compound, space group, functional, result
Ga4AsPN2, P-42m, vdW-DF-cx, unit-cell volume 131.8 Å³; number of formula units Z 1
PtSi53, F-43m, DFT-r2SCAN, cell volume (Z = 4) 4350 Å³; volume per atom 20.14 Å³
Pt4GeSi3, Pm, DFT-PBEsol, unit cell volume 121.7 Å³; number of atoms in the cell 8
SrTiO3, P4mm, DFT-PBEsol, unit cell volume (Z = 1) 59.31 Å³
RuCuAl4, P4/mmm, DFT-PBEsol, unit cell volume 98.28 Å³; number of atoms in the cell 6
SnMoS4, P2/m, DFT (LDA), unit cell volume 115.5 Å³; number of atoms in the cell 6
tetragonal KMgAs, P4/nmm, DFT-PBE, conventional cell volume (Z = 2) 164.6 Å³
M'-yttrium orthotantalate, -, DFT-HSE06, volume of the unit cell (12 atoms) 147.1 Å³
AlP, R-3m, PET-OMat-S+D3(BJ) (machine-learned potential), cell volume V (hexagonal axes) 249.4 Å³; number of atoms in the cell 12
monoclinic Sr3Fe4O8Cl2, C2/m, DFT-r2SCAN, unit cell volume 530.7 Å³; number of atoms in the cell 34
K4SiCN4, C2/m, PET-OMat-S (machine-learned potential), volume of the unit cell (20 atoms) 419.5 Å³
Pb2ZrTiO6, Cm, DFT-HSE06, conventional cell volume 275.3 Å³; number of atoms in the cell 20